1. rhombohedral YSiO (space group R-3m, rhombohedral): r²SCAN cell volume V (hexagonal axes) 309.7 Å³, number of atoms in the cell 18
2. HfOs (space group Pm-3m): r²SCAN cell volume V (2 atoms) 34.14 Å³
3. trigonal In6PAs4Sb (space group P3m1, trigonal): PET-MAD-S 1.6 (machine-learned potential) cell volume V (Z = 1) 347.4 Å³, volume per atom 28.95 Å³
4. LaAuIn5 (space group P4/mmm): GGA-PBEsol cell volume V 173.8 Å³, number of atoms in the cell 7
5. trigonal cadmium sulfide CdS (space group P3m1, trigonal): optB86b-vdW cell volume V 299.2 Å³, number of atoms in the cell 12
6. orthorhombic hafnium titanium zirconium sulfide HfTiZr2S8 (space group C222, orthorhombic): GGA-PBEsol cell volume V 522.8 Å³, number of formula units Z 2
7. orthorhombic In2TeS (space group Pmn21, orthorhombic): LDA cell volume V 214.5 Å³, number of atoms in the cell 8
8. orthorhombic GdO(OH) (space group P212121, orthorhombic): r²SCAN cell volume V (Z = 4) 180.0 Å³